r²SCAN+U predicts that Li2TiVO5 [P4/nmm, tetragonal] has a density of 3.22 g/cm³ and an energy above competing phases of 52 meV/atom.
r²SCAN predicts that BaAlBO4 [R3, rhombohedral] has a density of 4.20 g/cm³ and a cohesive energy of 6.40 eV/atom.
GGA-PBE predicts that MoCr [Pm-3m, cubic] has a density of 8.95 g/cm³, a cohesive energy of 5.15 eV/atom and a states at Fermi level of 0.66 per eV per atom.
r²SCAN predicts that Li2CoS2 [I212121] has a density of 2.68 g/cm³, an energy above competing phases of 69 meV/atom and a cohesive energy of 3.80 eV/atom.
r²SCAN+rVV10 predicts that Cs2Te [Pnma, orthorhombic] has a density of 4.48 g/cm³, an energy above competing phases of -163 meV/atom and a cohesive energy of 2.61 eV/atom. Experiment gives it a density of 4.3 g/cm³ (pycnometric).
r²SCAN+U gives CoRu2O6 [P-31m, trigonal] a density of 6.19 g/cm³ and an energy above competing phases of 56 meV/atom.
r²SCAN+rVV10 predicts that Na2CuVS4 [P-42m, tetragonal] has a density of 1.96 g/cm³ and a cohesive energy of 3.94 eV/atom.
r²SCAN predicts that Na2HgSnS4 [Pc, monoclinic] has a density of 3.75 g/cm³, an energy above competing phases of 34 meV/atom and a cohesive energy of 3.01 eV/atom.
r²SCAN predicts that AgCdF5 [C2/c, monoclinic] (NM calculation) has a density of 4.64 g/cm³.
r²SCAN+rVV10 predicts that SrGeSeS [P2_1, monoclinic] has a density of 4.57 g/cm³, an energy above competing phases of 18 meV/atom and a cohesive energy of 4.32 eV/atom.
r²SCAN predicts that BaCdTi2O6 [R3, rhombohedral] has a density of 5.99 g/cm³, an energy above competing phases of 66 meV/atom and a cohesive energy of 5.86 eV/atom.
r²SCAN+rVV10 predicts that ThHf2Te6 [P-31m, trigonal] has a density of 7.34 g/cm³, an energy above competing phases of 54 meV/atom and a cohesive energy of 4.94 eV/atom.
r²SCAN predicts that IrPt2B3 [C2/m] has a density of 14.93 g/cm³, an energy above competing phases of 72 meV/atom, a cohesive energy of 6.33 eV/atom and a states at Fermi level of 0.43 per eV per atom.
r²SCAN predicts that YMgCo2 [Pmma, orthorhombic] has a density of 5.23 g/cm³, a cohesive energy of 3.92 eV/atom and a states at Fermi level of 0.55 per eV per atom.
r²SCAN+U+rVV10 predicts that ZrVCl6 [P-31c, trigonal] has a density of 2.99 g/cm³ and an energy above competing phases of -13 meV/atom.
r²SCAN+rVV10 predicts that LiAlCl4 [I-4, tetragonal] has a density of 1.95 g/cm³, an energy above competing phases of 5 meV/atom and a cohesive energy of 3.72 eV/atom.